Calculated properties

| formula | symmetry | functional | remark | enthalpy of mixing ΔH_mix from the P4̄m2 end members FeCoPd₂P₂ and FeCoPd₂As₂ [meV/atom] |
|---|---|---|---|---|
| AsCo₂Fe₂P₃Pd₄ | Fmm2, no. 42 | BLYP | doubtful: it includes the strain energy of another functional's geometry | 14.63 |